Computed values

monoclinic ordered Ta$_{3}$WSe$_{0.5}$S$_{0.5}$Te$_{7}$ (Pm); PET-MAD-S 1.6 (machine-learned potential) (remark: doubtful: it includes the strain energy of another functional's geometry); Ta$_{3}$WSeTe$_{7}$–Ta$_{3}$WSTe$_{7}$ mixing energy (R3m endmembers as reference) -0.028 meV/atom
GdBi$_{2}$O$_{4}$I (P4/mmm); DFT-r2SCAN; distance to the convex hull 0.0 meV/atom; E$_{coh}$ 4.71 eV atom⁻¹; crystallographic density D$_{x}$ 8.46 g/cm3; spin-orbit-corrected formation energy per atom -1.942 eV atom⁻¹